## Ba2ZnN2 (space group I4/mmm)
r2SCAN results
average Bader volume per Ba atom: 26.8 Å^3
average Bader volume per Zn atom: 20.7 Å^3
average Bader volume per N atom: 19.1 Å^3

## Ti2Ni-type CoHf2
r2SCAN results
D(EF) with spin-orbit interaction: 0.93 per eV per atom
E_coh with spin-orbit coupling: 5.76 eV/atom

## ordered CuBS1.5Se0.5 (space group Pc, No. 7), -1.5% strain applied along the [100] axis
HSE06 results
calculated energy gap: 2.5 eV

## La2Cu3ZnSn4 (space group P-4m2), +1.5% biaxial strain in the (001) plane
PET-OMat-S (machine-learned potential) results
total energy per atom referenced to zero strain: 2.000 meV per atom
average in-plane stress (tensile positive): 0.978 GPa

## Ag5Mg2Sn (space group I4/mmm, No. 139)
r2SCAN results
real permittivity ε′ at 633 nm: -23
imaginary part of the dielectric function at 633 nm: 12

## F-43m GaP(100) on I-42d ZnGeAs2(100), fit 3
r²SCAN+rVV10 with dielectric-dependent hybrid r²SCAN band edges results
remark: not checked against measurements
valence-band edge of GaP above that of ZnGeAs2: -0.63 eV
conduction-band edge of GaP above that of ZnGeAs2: 0.70 eV

## Heusler Co2FeGe (space group Fm-3m)
r2SCAN results
shear modulus G: 103 GPa
elastic modulus: 265 GPa
Poisson's ratio: 0.29
mass density: 8.82 g cm⁻³
bulk modulus −V(∂P/∂V): 212 GPa
universal anisotropy index A^U: 0.63

## Ce3Na4PaSe8 (space group R-3m, No. 166)
r²SCAN+rVV10 results
V/N: 27 Å3/atom

## MgCdZn2Te4 (space group I-42m), (102) surface
r²SCAN+rVV10 results
VBM depth below vacuum: 5.6 eV

## Cl6NaPbSc (space group P-31c, No. 163)
r²SCAN+rVV10 results
ΔE(VB1–VB2): 0.00 eV

## AgCu2PS4 (space group Pmn21, No. 31), vanadium dopant on a Cu site
r²SCAN with HSE06 band edges results
ε(2-/3-) − Ev: 2.31 eV
Ec − ε(2-/3-): 0.11 eV

## ZnIr2Te4 (space group Fd-3m)
PET-OMAD-S (machine-learned potential) results
polycrystalline longitudinal elastic wave velocity vl: 3.525 km/s
polycrystalline transverse sound velocity: 1.752 km/s
Debye temperature derived from elastic moduli: 199.8 K